First-principles data

r²SCAN predicts that CsSc10Te12 (#11) has a unit cell volume (Z = 2) of 1394 Å³. PET-OMat-S (machine-learned potential) gives LuTaSe4 (#13) a unit cell volume of 297.9 Å³, a number of formula units Z of 2 and a volume per atom of 24.82 Å³. r2SCAN+D3(BJ) predicts that ScSeF (#12) has a unit cell volume (Z = 4) of 212.5 Å³. r²SCAN predicts that Fe3Pd2 (#123) has a unit cell volume of 133.8 Å³ and a number of atoms in the cell of 10. HSE gives PdSe5 (#10) a unit cell volume (Z = 1) of 132.6 Å³. r²SCAN predicts that matlockite (PbFCl) (#129) has a unit cell volume of 122.3 Å³ and a number of atoms in the cell of 6. r²SCAN predicts that LaAl4Si3 (#164) has a unit cell volume (64 atoms) of 1356 Å³. GGA-PBEsol predicts that ordered AlP0.5Sb0.5 (#156) has a unit cell volume of 294.6 Å³ and a number of atoms in the cell of 12. GGA-PBEsol gives PbSnTe2 (P4/mmm) a unit cell volume (4 atoms) of 128.2 Å³ and a volume per atom of 32.06 Å³. SevenNet-0 (machine-learned potential) predicts that Ti4V4Mn4FeCo3 (#107) has a unit cell volume of 397.2 Å³ and a number of formula units Z of 2. GGA-PBEsol gives Ta2NbSi2 (#127) a unit cell volume of 155.3 Å³, a number of atoms in the cell of 10 and a volume per atom of 15.53 Å³. rev-vdW-DF2 predicts that Ti3S2Se2Te2 (P3m1) has a unit cell volume of 205.9 Å³ and a number of atoms in the cell of 9. r²SCAN predicts that Rb2TiSi6O15 (#9) has a unit cell volume of 1369 Å³ and a number of atoms in the cell of 96. GGA-PBEsol predicts that La3Ag2NiGa2Sn (#46) has a unit cell volume (Z = 4) of 802.8 Å³ and a volume per atom of 22.30 Å³. PBE+D3(BJ) gives Ge2S3Se (P3m1) a unit cell volume of 239.5 Å³, a number of formula units Z of 2 and a volume per atom of 19.96 Å³. r²SCAN predicts that V2W5Mo5 (#12) has a unit cell volume of 367.9 Å³ and a number of formula units Z of 2. r2SCAN+U predicts that CdFeMo2O8 (#3) has a unit cell volume (Z = 1) of 142.1 Å³. r2SCAN+D3(BJ) predicts that SiH3BrClF (#62) has a unit cell volume (28 atoms) of 511.9 Å³. GGA-PBEsol gives BeAg2PbTe3Se (P1) a unit cell volume of 228.8 Å³ and a number of atoms in the cell of 8. r2SCAN+U gives FeAuF4 (Pmna) a unit cell volume (Z = 2) of 184.7 Å³ and a volume per atom of 15.39 Å³. GGA-PBEsol predicts that Au2ZnGeTe4 (I-4) has a unit cell volume (Z = 2) of 468.4 Å³. SevenNet-l3i5 (machine-learned potential) gives Ti4MoWNi2 (#123) a unit cell volume (8 atoms) of 117.6 Å³ and a volume per atom of 14.70 Å³. HSE06+D3 predicts that AlHTe (#61) has a unit cell volume of 515.0 Å³ and a number of formula units Z of 8. r²SCAN predicts that Ba3Ga2TiO8 (#7) has a unit cell volume (Z = 2) of 410.8 Å³.